First-principles data

- Cu3BaO4 (space group Cmmm): DFT (r2SCAN) bulk modulus 88 GPa
- Ag2MgSiTeSe3 (space group Cm): PET-OMat-S (machine-learned potential) bulk modulus 45 GPa